{"compound": "Hf3NbCN3", "space_group": "Amm2", "method": "DFT-r2SCAN", "cell volume [Å³]": 185.8, "number of formula units Z": 2, "volume per atom [Å³]": 11.61}
{"compound": "D022 VNi3", "space_group": "I4/mmm", "method": "DFT (LDA)", "cell volume (Z = 2) [Å³]": 83.44}